Calculated properties

Formula & Space group & Case & Functional & Remark & Result \\
\hline
HfZrNiCo & F$\bar{4}$3m & - & MACE-MPA-0 (machine-learned potential) & without LO-TO splitting & ω$_{max}$(Γ) 156 cm⁻¹ \\
Sc$_{4}$RuCo & P4/mmm & ε$_{biax}$ = +1% in the (001) plane & DFT-PBEsol & - & V/N 19.0 Å^3/atom \\
ordered Rb$_{2}$Se$_{0.5}$S$_{0.5}$ & P4/mmm & - & r2SCAN+rVV10 & - & theoretical bandgap 2.18 eV \\
Ba3CoScO6 & R-3c & - & r2SCAN+U & without LO-TO splitting & ω$_{max}$(Γ) 587 cm⁻¹ \\
Ba$_{2}$Ni$_{2}$Ge$_{2}$N & C2/m & - & DFT-r2SCAN & - & elastic constant C$_{46}$ 8.7 GPa \\
C$_{6}$H$_{9}$N$_{3}$O$_{5}$S & Cc & - & r2SCAN+rVV10 shifted to the HSE06 gap & - & long-wavelength index of refraction 1.69; electronic part of the relative permittivity (ε$_{el}$) 2.87; RI at 589 nm 1.72; long-wavelength refractive-index anisotropy 0.197; birefringence Δn at 589 nm 0.216; ν$_{d}$ 33 \\
Fe$_{3}$CoSn$_{8}$ & P422 & - & BEEF-vdW & - & V/N 19.5 Å^3/atom \\
Ag$_{2}$HgSnS$_{4}$ & I$\bar{4}$2m & under uniaxial strain of +1% in the [001] direction & DFT-PBEsol & without LO-TO splitting & ω$_{max}$(Γ) 327 cm⁻¹ \\